At the r²SCAN level, the rhombohedral C4Nb3Zr(0001) surface (space group R-3m) (top layer half a plane of Zr, then C) shows an isotropic surface stress f (tensile positive) of 2.1 N/m.

According to r²SCAN, the triclinic Mo3S4(01-1) surface (space group P-1) (top layer S, then S and 2 S) has an isotropic surface stress f (tensile positive) of 1.5 N/m.

At the r²SCAN level, the (110) surface of Y3Cu2 (space group Cmmm) (ending in Y over Cu) shows an isotropic surface stress f (tensile positive) of 0.4 N/m.

At the r²SCAN level, the orthorhombic dimolybdenum nitride(011) surface (space group Pmmn) (top layer N (out of MoN), then Mo (out of MoN) and Mo) shows an isotropic surface stress f (tensile positive) of 1.2 N/m.

According to r²SCAN, the orthorhombic NiOZr3(010) surface (space group Cmcm) (top layer half a plane of O, then Zr) has an isotropic surface stress f (tensile positive) of 0.8 N/m.

At the r²SCAN level, the β-molybdenum digermanide(101) surface (space group I4/mmm) (top layer Ge, then Mo) shows an isotropic surface stress f (tensile positive) of 1.7 N/m.

According to r²SCAN, the trigonal Al2H2Sr(10-11) surface (space group P-3m1) (top layer H, then Al) has an isotropic surface stress f (tensile positive) of 0.0 N/m.

According to r²SCAN, the orthorhombic PtScSi(100) surface (space group Pnma) (top layer half a plane of Sc, then PtSi) has an isotropic surface stress f (tensile positive) of 0.4 N/m.

At the r²SCAN level, the D022 tantalum trialuminide(101) surface (space group I4/mmm) (top layer half a plane of Al, then Al and Ta) shows an isotropic surface stress f (tensile positive) of 2.0 N/m.

According to r2SCAN+rVV10, the monoclinic Au4Sb2Sr3(31-3) surface (space group C2/m) (top layer Au4Sb2Sr3, then Au4Sb2Sr3) has an isotropic surface stress f (tensile positive) of 0.7 N/m.

According to r²SCAN, the (010) surface of Mg2Cu (space group Fddd) (ending in Mg over Mg2Cu2) has an isotropic surface stress f (tensile positive) of 0.7 N/m.

According to r2SCAN+U, the hexagonal delafossite silver iron oxide(11-20) surface (top layer half a plane of AgFeO2, then AgFeO2) has an isotropic surface stress f (tensile positive) of 0.5 N/m.